Calculated properties

tetragonal AlNiSc2 (space group P4/mmm, No. 123), lattice fixed to that of Sc2NiIn by PBEsol+DMFT → electronic heat capacity coefficient γ 6.836 mJ/(mol K²)
tetragonal PbCoMg (space group P4/nmm, No. 129) by PBEsol+DMFT → electronic heat capacity coefficient γ 8.352 mJ/(mol K²)
monoclinic NiPtGe2 (space group P21/m, No. 11), (010) facet, slab thickness = 3.6 Å by PBEsol+DMFT → electronic heat capacity coefficient γ 7.636 mJ/(mol K²)
TiCuAl2 (space group Fm-3m) by PBEsol+DMFT → electronic heat capacity coefficient γ 12.308 mJ/(mol K²)
SnCo, (10-10)-oriented film, ~10 Å thick by PBEsol+DMFT → electronic heat capacity coefficient γ 6.236 mJ/(mol K²)
rhombohedral GaCr2N (space group R3m, No. 160) by PBEsol+DMFT → electronic heat capacity coefficient γ 23.192 mJ/(mol K²)
orthorhombic AlTi5ZrAs2 (space group Amm2, No. 38) by PBEsol+DMFT → electronic heat capacity coefficient γ 9.081 mJ/(mol K²)
tetragonal GaRu8 (space group I4/mmm, No. 139) by PBEsol+DMFT → electronic heat capacity coefficient γ 20.025 mJ/(mol K²)
full-Heusler GaCo2V, (110) facet, slab thickness = 6.0 Å by PBEsol+DMFT → electronic heat capacity coefficient γ 14.072 mJ/(mol K²)
TiTa2NbC4 (space group P4mm), (110) surface, 4.4 Å film by PBEsol+DMFT → electronic heat capacity coefficient γ 7.808 mJ/(mol K²)
trigonal Fe6CN2 (space group P-31m, No. 162) by PBEsol+DMFT → electronic heat capacity coefficient γ 87.165 mJ/(mol K²)
V4GePN2 (space group P-6m2) by PBEsol+DMFT → electronic heat capacity coefficient γ 19.680 mJ/(mol K²)